With r2SCAN+rVV10, we obtain for a rhombohedral HgIn(11-20)/cubic BAs(110) junction (remark: this method failed a lab check: work of separation) a work per unit area to separate the interface into two free surfaces of 1.18 J/m². With r2SCAN+rVV10, we obtain for Cs2Hg3Se4 (Ibam) a volume of 32.1 A^3/atom.